r²SCAN+U run on La2ZnNiO6 [C2/m] finished: electron Fröhlich coupling constant = 1.40, electron-polaron binding energy Eb = 70 meV, electron polaron effective mass = 1.2 m₀, Frohlich coupling strength for holes = 1.69, E_bind of the hole polaron = 85 meV, mean LO phonon frequency ωLO = 49 meV
SOGGA11 run on B4P3Bi [I-42m] (remark: doubtful) finished: ε∞ (isotropic average) = 12.74, isotropically averaged refractive index n(λ → ∞) = 3.570
r²SCAN+rVV10 run on Sr3ScSb3 [P2_1/c] finished: scandium electric field gradient (Vzz) = 2.84 ×10²¹ V/m², EFG asymmetry (Sc) = 0.26, Sc quadrupolar coupling magnitude = 15.1 MHz, highest ν_NQR(Sc) = 3.22 MHz
r²SCAN run on K2LaNpO6 [Fm-3m] finished: me* (DOS) = 49 m₀, NC (300 K) = 8.5e+21 per cm³, gap to the next-higher conduction band = 0.83 eV, hole eff. mass = 1.7 m₀, valence-band density-of-states effective mass = 6.0 m₀, effective density of states for holes at T = 300 K = 3.7e+20 per cm³
r²SCAN run on ZnCr5S8 [I-4m2] finished: shear modulus μ = 39.3 GPa, modulus of elasticity in tension = 103 GPa, Poisson coefficient = 0.31, D_calc = 3.83 g/cm³, K = 91.3 GPa, elastic anisotropy index Aᵁ = 0.28
r²SCAN run on Hf3Rh2Pd [P4/mmm] finished: small-sphere absorption in water over the 400–700 nm range = 26 μm²/μm³, small-sphere absorption in water over the 700–1350 nm range = 5.1 μm²/μm³
r²SCAN run on PtB [P-3m1], (11-20) surface, 4.6 Å film (remark: doubtful) finished: work function φ = 5.24 eV
r²SCAN with HSE06 band edges run on LaHPo [P-6m2], vacant La site, growth conditions giving the lowest defect formation energy finished: ΔEf(q = -3) with the Fermi energy at the VBM = 8.40 eV
r²SCAN+SOC run on Sc8SiAs3Te4 [R-3m], neutral vacant As site, 32-atom cell, chemical potentials of the pure elements (remark: doubtful: it includes the strain energy of another functional's geometry) finished: defect formation enthalpy ΔHf = 4.34 eV
r²SCAN+U run on LaCuO3 [Pm-3m] finished: formation enthalpy = -2.25 eV per atom
r²SCAN + SOC run on yttrium oxide fluoride [P2_1/c], electrons in the conduction band finished: Seebeck coefficient α for a doping density of 1e+18/cm³ at 600 K = -513 μV K⁻¹, Seebeck coefficient α for a doping density of 1e+19/cm³ at 600 K = -318 μV K⁻¹, Seebeck coefficient α for a doping density of 1e+20/cm³ at 600 K = -146 μV K⁻¹, Seebeck coefficient α for a doping density of 1e+21/cm³ at 600 K = -80 μV K⁻¹
r²SCAN run on SrAgZn2 [R3m] finished: avg. Bader charge (Sr) = 1.38 e, avg. Bader charge (Ag) = -0.80 e, avg. Bader charge (Zn) = -0.29 e
PET-MAD-S 1.6 (machine-learned potential) run on Y2ScInN4 [P4/mmm], biaxially strained by -0.5% in the (001) plane finished: E_strained − E_unstrained = 0.791 meV/atom, direction-averaged in-plane stress σip (positive for tension) = -1.910 GPa
r²SCAN+rVV10 run on La6PSe5 [C2/m] finished: elastic modulus c44 = 62.3 GPa, elastic modulus c55 = 61.6 GPa, elastic modulus c66 = 41.9 GPa, elastic modulus c15 = -27.9 GPa, elastic modulus c25 = 27.9 GPa, elastic modulus c35 = -0.1 GPa
HSE run on aluminum orthotantalate [I4_1md], Fe at the Ta position finished: charge-state transition level (-1/0) referenced to the VBM = 0.60 eV, charge-state transition level (-1/0) under the CBM = 3.68 eV, charge-state transition level (-2/-1) referenced to the VBM = 1.09 eV, charge-state transition level (-2/-1) under the CBM = 3.18 eV, charge-state transition level (-3/-2) referenced to the VBM = 3.95 eV, charge-state transition level (-3/-2) under the CBM = 0.33 eV
r²SCAN+rVV10 run on Ba12FeSi3S20 [Pm] finished: mean on-site force constant Φii of Ba = 68 N/m, mean on-site force constant Φii of Fe = 226 N/m, mean on-site force constant Φii of Si = 328 N/m, mean on-site force constant Φii of S = 110 N/m
r²SCAN+U run on CsNaFeO3 [Cmcm] finished: avg. Bader charge (Cs) = 0.82 e, avg. Bader charge (Na) = 0.88 e, avg. Bader charge (Fe) = 1.83 e, avg. Bader charge (O) = -1.17 e
r²SCAN run on PtPd [P-6m2], (11-20) surface, 6.8 Å film finished: work function φ = 4.82 eV
r²SCAN run on Na4HfO4 [P-1] finished: formation enthalpy = -2.31 eV per atom
r²SCAN+U shifted to the HSE06 gap run on Ti17O24N6 [C2] finished: principal refractive index at 589 nm (13° from a) = 2.05, RI at 589 nm (34° from the c axis) = 2.26, refractive index along the b axis at 589 nm = 2.38
HSE06 + SOC run on karrooite (magnesium dititanate), p-type carriers finished: peak relaxation-time-normalized power factor at 300 K = 24 ×10¹⁰ W/(m K² s), peak relaxation-time-normalized power factor at 600 K = 45 ×10¹⁰ W/(m K² s), peak relaxation-time-normalized power factor at 900 K = 53 ×10¹⁰ W/(m K² s)
r²SCAN run on cobalt(II) hydrogencyanamide [Pnnm] finished: energy above the hull (EAH) = 173 meV/atom, cohesive energy per atom = 4.81 eV per atom, D_calc = 2.53 g/cm³
r²SCAN run on Ag2SnV3S6 [P-62m] finished: n(Ag 4d) per atom summed over filled states = 9.8, barycentre of the filled part of the Ag 4d band referenced to the Fermi energy = -4.39 eV, n(Sn 5s) per atom summed over filled states = 1.7, barycentre of the filled part of the Sn 5s band referenced to the Fermi energy = -6.47 eV, n(Sn 5p) per atom summed over filled states = 2.5, barycentre of the filled part of the Sn 5p band referenced to the Fermi energy = -2.48 eV
r²SCAN run on LuBiTeO6 [P2_12_12_1], temperature: 300 finished: κph ∥ c (300 K, BTE, r2SCAN) = 2.10 W/(m K)
r²SCAN run on Fe2PdSn [P3m1] (remark: the magnetic order is undecided) finished: largest local moment = 3.08 Bohr magnetons, net magnetization = 0.98 T, modulus of the electron spin polarization P(EF) = 38 %, energy of the lowest non-ferromagnetic order relative to the ferromagnetic state = 0.0 meV per magnetic atom
r²SCAN+rVV10 run on non-crystalline 37.9In2O3-62.1SnO2 (mol%) (remark: a learned potential made the glass) finished: material density = 6.71 g/cm³
r²SCAN with HSE06 band edges run on NaPbB5O9 [P2_1/c], Fe at the Na position finished: zero-phonon transition energy for hole capture by the q = 0 defect = 3.96 eV, Franck-Condon shift dFC for capture of a hole by a center of charge 0 = 1.11 eV, mean phonon energy of the q → q + 1 hole-capture transition with q = 0 = 73 meV, classical barrier ΔEb for non-radiative hole capture in the 0 charge state = 1.82 eV, peak emission energy Eem for hole capture at charge 0 (if radiative) = 2.84 eV, emission FWHM at 300 K for hole capture in charge state 0 = 0.71 eV
RPBE run on ScMn2 Laves phase finished: m_spin(Mn) = 2.13 Bohr magnetons
PET-OMat-S (machine-learned potential) run on MoCr8 [I4/mmm] finished: wavenumber of the lowest-lying optical phonon at the Brillouin zone centre (negative if imaginary) = 157.9 cm⁻¹
r²SCAN+U run on TlVW2O8 [P-3m1] finished: electron effective mass = 26.00 m₀
vdW-DF-C09 run on VPt4Si5 [P3m1] finished: calculated band gap = 0.00 eV
r²SCAN run on W3SiN5 [P312] finished: formation enthalpy = -0.74 eV per atom